r2SCAN meta-GGA predicts that La2RhZn (P21/m) has a mean Bader charge on lanthanum atoms of 1.20 e, a mean Bader charge on rhodium atoms of -1.57 e and a mean Bader charge on zinc atoms of -0.82 e. r2SCAN+rVV10 predicts that a film of Ni(001) on PbO(001) has a film–substrate separation of 2.31 angstrom. r2SCAN+rVV10 with HSE06 band edges predicts that F_Cl in silver tetrachloroaurate (C2/c) (crystallographic site 8f, atomic coordinates (0.12, 0.02, 0.41)) has a no-phonon line energy for electron trapping by the defect in charge state +1 of 1.60 eV, a Franck-Condon shift dFC for capture of an electron by a center of charge +1 of 0.33 eV, an average phonon energy for electron capture in charge state +1 of 22 meV, a lower bound on the electron–phonon coupling strength (Huang–Rhys S) for electron capture at defect charge +1 of 15.3, a classical activation energy for non-radiative electron capture by a centre of charge +1 of 1.21 eV and a luminescence band maximum for radiative capture of an electron by the defect with charge +1 of 1.27 eV. HISS gives NbCo2 (P63/mmc) (+1.6% biaxial strain in the (0001) plane, other dimensions held) a magnetic moment per atom of 1.56 μB/atom. rMS-RPBEl gives RbZnP (P63/mmc) a formation energy from the elements of -0.37 eV atom⁻¹. r2SCAN, without spin-orbit coupling, at 300 K gives MgBeTe2 (I-42d) a DOS effective mass of electrons mde of 0.39 m₀ and a m*_DOS,h of 1.11 m₀. r2SCAN meta-GGA predicts that the CaAgPO4 (112) surface (Cmcm) (top layer O, then O, from the bulk band edges) has a surface ionization energy of 5.73 eV. r2SCAN+rVV10 predicts that Cs2PbCu2Cl6 (C2/m) has an average atomic basin volume of cesium from Bader analysis of 39.4 Å3, an average atomic basin volume of lead from Bader analysis of 23.8 Å3, an average atomic basin volume of copper from Bader analysis of 15.1 Å3 and an average atomic basin volume of chlorine from Bader analysis of 32.4 Å3.